Computed values

r2SCAN+rVV10 run on C8H14O5 [P21, No. 4] finished: energy above the ground-state hull = 249 meV per atom, cohesive energy per atom = 4.41 eV atom⁻¹, density ρ = 1.53 g cm⁻³
r2SCAN+rVV10 run on Al2H4O9Si2 [Cc, No. 9] finished: energy above the ground-state hull = 9 meV per atom, cohesive energy per atom = 5.53 eV atom⁻¹, density ρ = 2.67 g cm⁻³; vs observed: density 2.6 g/cm³ (nacrite)
r2SCAN+rVV10 run on CsPu2Cl5 [Immm] finished: energy above the ground-state hull = 0.0 meV per atom, cohesive energy per atom = 4.18 eV atom⁻¹, density ρ = 5.73 g cm⁻³, spin-orbit-corrected formation energy per atom = -2.256 eV atom⁻¹
r2SCAN+rVV10 run on BaBr6CdMg [P-31c, No. 163] finished: energy above the ground-state hull = 60 meV per atom, cohesive energy per atom = 3.30 eV atom⁻¹, density ρ = 4.25 g cm⁻³
r2SCAN+rVV10 run on Ca4HgCl8 [C2/m] finished: energy above the ground-state hull = 53 meV per atom, cohesive energy per atom = 4.08 eV atom⁻¹, density ρ = 2.82 g cm⁻³, spin-orbit-corrected formation energy per atom = -2.532 eV atom⁻¹
r2SCAN+U run on Fr2CrF5 [P4/mmm] finished: energy above the ground-state hull = 0.0 meV per atom, density ρ = 5.38 g cm⁻³, spin-orbit-corrected formation energy per atom = -3.070 eV atom⁻¹
r2SCAN+rVV10 run on Mg2BrCl3 [R-3m] finished: energy above the ground-state hull = 5 meV per atom, cohesive energy per atom = 3.60 eV atom⁻¹, density ρ = 2.78 g cm⁻³
r2SCAN run on Na2Cu(AsO4)(CO3) [P21/m] finished: energy above the ground-state hull = 5 meV per atom, cohesive energy per atom = 4.51 eV atom⁻¹, density ρ = 3.35 g cm⁻³
r2SCAN+rVV10 run on C16H16O2 [P21/c, No. 14] finished: energy above the ground-state hull = 169 meV per atom, cohesive energy per atom = 5.03 eV atom⁻¹, density ρ = 1.36 g cm⁻³
r2SCAN+U run on Ni3O6Tl [C2/m, No. 12] finished: energy above the ground-state hull = 79 meV per atom, density ρ = 6.73 g cm⁻³, spin-orbit-corrected formation energy per atom = -0.878 eV atom⁻¹
r2SCAN+rVV10 run on C4H6O6 [P21] finished: energy above the ground-state hull = 133 meV per atom, cohesive energy per atom = 4.73 eV atom⁻¹, density ρ = 1.88 g cm⁻³
r2SCAN+rVV10 run on DyEr3Na4Se8 [R-3m, No. 166] finished: energy above the ground-state hull = 0.0 meV per atom, density ρ = 5.84 g cm⁻³
r2SCAN run on KBC9N3F5 [P21/c] finished: energy above the ground-state hull = 623 meV per atom, cohesive energy per atom = 5.50 eV atom⁻¹, density ρ = 1.74 g cm⁻³
r2SCAN run on B3CeClH12Li [I-43m, No. 217] finished: energy above the ground-state hull = 27 meV per atom, cohesive energy per atom = 3.46 eV atom⁻¹, density ρ = 1.87 g cm⁻³
r2SCAN+rVV10 run on Cl6CsLiSb [P312, No. 149] finished: energy above the ground-state hull = 94 meV per atom, cohesive energy per atom = 2.98 eV atom⁻¹, density ρ = 2.73 g cm⁻³, spin-orbit-corrected formation energy per atom = -1.521 eV atom⁻¹
r2SCAN+rVV10 run on GeHTe [P-1, No. 2] finished: energy above the ground-state hull = 63 meV per atom, cohesive energy per atom = 2.95 eV atom⁻¹, density ρ = 4.72 g cm⁻³, spin-orbit-corrected formation energy per atom = 0.020 eV atom⁻¹